crystal  symmetry  system  functional  remark  result  expt.
Ba2ZnF6  I4/mmm  (116) surface, ending in F over half a plane of F and Ba, from the bulk band edges  r2SCAN  -  E_vac − E_CBM 1.38 eV  -
In4Al2Sb3As3  #115  (001)-plane biaxial strain: -2.4%  PET-OMat-S (machine-learned potential)  -  mean atomic volume 30.1 A^3/atom  -
tetragonal CsPb2Cl5  -  -  r²SCAN+rVV10  -  E_hull 0.0 meV atom⁻¹; cohesive energy per atom 3.40 eV per atom; mass per unit volume 5.08 g cm⁻³; formation enthalpy with spin-orbit coupling -1.633 eV per atom  -
Pb2HgSn3Se6  #12  [010] axis strained uniaxially by -2%  r2SCAN  without LO-TO splitting  highest optical phonon frequency at Γ 180 1/cm  -
SrSnSi3O9  #188  Sn_Sr defect, Δμ at the growth limit of lowest defect ΔHf  r²SCAN with HSE06 band edges  further charges may be stable  formation energy (charge 0, Fermi level at VBM) 1.01 eV  -
P6/mmm NbB2(11-20) on Fdd2 TiP2S6(110)  -  -  r²SCAN+rVV10  -  shortest interatomic distance across the interface 1.84 Å; interface dipole barrier -1.18 eV  -
RbYIn2I6  #146  -  r2SCAN  doubtful  CBM effective mass 1.81 m0  -
Rb2K2HgP2  #166  -  PBEsol  -  K0 17 GPa  -
RbAgFe2Br8  P-3  -  r²SCAN+U+rVV10  -  Fe–Br nearest-neighbor distance 2.35 Å; Ag–Br nearest-neighbor distance 2.81 Å; Rb–Br nearest-neighbor distance 3.82 Å  -
Tl2PdCl6  Fm-3m  at 300 K  r²SCAN+rVV10  -  median MFP of heat-carrying phonons 11 nm; median vg of heat-carrying phonons 1.3 km s⁻¹; median relaxation time τ of the heat carriers 6.3 ps  -
Tl2Se5  #12  -  r²SCAN+rVV10  -  electron density-of-states effective mass 0.34 m0; effective density of states for electrons at T = 300 K 5.1e+18 per cm³; energy offset of the second conduction band from the first 1.14 eV; effective mass of a hole (m*h) 0.41 m0; hole density-of-states effective mass 1.8 m0; NV (300 K) 6.3e+19 per cm³  -
C8H16Cl2S2Se  #15  -  r²SCAN+rVV10  -  energy separation ΔE to the next valence band 0.08 eV  -
Cr2Al  #164  all spins aligned parallel  r2SCAN  -  maximum site-projected spin moment 0.004 Bohr magnetons  Cr2Al (I4/mmm): ordered moment = 0.95 μB (for Cr)
LaPb  #221  -  HSEsol+SOC  -  average DOS within approximately ±0.2 eV of the Fermi level 1.020 states/eV per atom; average electron speed at the Fermi level 4.307 10⁵ m/s  -
Ba2Au4ZnGa3  #115  -  r2SCAN  -  ρ × λ (worst axis) 20.3 ×10⁻¹⁶ Ω m²  -
Zr2RuN3  #164  -  LAK  doubtful: it includes the strain energy of another functional's geometry  E_form -1.15 eV per atom  -
Sr3ZnPdO6  R-3c  O vacancy  r²SCAN with HSE06 band edges  -  PL FWHM (300 K, electron capture, initial charge +1) 0.56 eV  -
IrSiS  P21/c  -  r²SCAN + spin-orbit coupling  The undoped crystal's own electrons and holes change the coefficient by 10 μV/K or more up to 10¹⁸ per cm³ at 900 K, and the second set's often at heavier doping and lower temperature too. Those values hang on the gap, and on giving electrons and holes the same relaxation time. r2SCAN usually makes a gap too narrow. HSE06 gives these bands a gap of 1.75 eV  thermoelectric power of the undoped crystal at 600 K 357 uV/K; thermoelectric power of the undoped crystal at 900 K 229 uV/K  -
Ba4Cu3Mn2O4S4  #72  -  PBEsol+DMFT at 600 K  with mostly assumed scattering  κel (DMFT, PM phase, T = 600 K) 1.6 W m-1 K-1; DMFT power factor in the paramagnetic state at 600 K 4.7 μW/(cm K²)  -
SrZnWO5  #15  -  r2SCAN  -  mean atomic volume 13.6 A^3/atom  -
MgNi2O4  I41/amd  -  r²SCAN+U  -  elastic shear modulus 64 GPa; elastic modulus (E) 171 GPa  -
VN2F4  P2/m  -  r²SCAN+U+rVV10 shifted to the HSE06 gap  -  photon energy hν at the 1 per micron onset of direct absorption 5.79 eV; computed absorption edge offset above Eg 1.74 eV; photon energy hν at the 10 per micron onset of direct absorption 6.29 eV; direct-transition absorption coefficient α(589 nm) 0.00 per μm; ideal solar cell efficiency for a 0.5 μm thick absorber with direct absorption only 0.0 %  -
LiTi2N  #194  -  Meep, on r²SCAN  -  WGP ER (λ = 248 nm) 21.0 dB; wire-grid polarizer transmittance at 248 nm 43 %  -
AlPO4  #4  n-type conduction  HSE06 + spin-orbit coupling  -  thermopower S with 1e+18 carriers/cm³ at 300 K -420 uV/K; thermopower S with 1e+19 carriers/cm³ at 300 K -227 uV/K; thermopower S with 1e+20 carriers/cm³ at 300 K -76 uV/K  -